Calculated properties

Calculations on La6Sb2AsSe3 [C2/m] with r²SCAN+rVV10 yield a DOS at the Fermi level of 0.40 per eV per atom.
With r²SCAN, we obtain for Zr3NiRh2Ga3 intermetallic [P-62m, #189] a DOS at the Fermi level of 0.49 per eV per atom.
Calculations on ZrNi9Zn2 intermetallic [R-3m, #166] with r²SCAN yield a DOS at the Fermi level of 0.78 per eV per atom.
With r²SCAN, we obtain for Sc4NiAl3 intermetallic [P4/mmm, #123] a DOS at the Fermi level of 0.40 per eV per atom.
Calculations on the barium rhodium germanide BaRh2Ge2 [Fddd, #70] with r²SCAN yield a DOS at the Fermi level of 0.56 per eV per atom.
Calculations on CGe2La2Ni2 [C2/m, #12] with r²SCAN yield a DOS at the Fermi level of 0.61 per eV per atom.
With r²SCAN, we obtain for the manganese palladium phosphide Mn3Pd20P6 [Fm-3m, #225] a DOS at the Fermi level of 0.29 per eV per atom.
Calculations on Pd2Al [Pnma] with r²SCAN yield a DOS at the Fermi level of 0.37 per eV per atom.
With r²SCAN+rVV10, we obtain for Cs6OsP4 [P63mc] a DOS at the Fermi level of 0.29 per eV per atom.
Calculations on CuAg8 intermetallic [I4/mmm, #139] with r²SCAN yield a DOS at the Fermi level of 0.25 per eV per atom.
With r²SCAN+rVV10, we obtain for Th4Si2AsSe [I4/mmm] a DOS at the Fermi level of 0.57 per eV per atom.
Calculations on the zirconium palladium antimonide Zr2Pd9Sb [P4/mmm, #123] with r²SCAN yield a DOS at the Fermi level of 0.30 per eV per atom.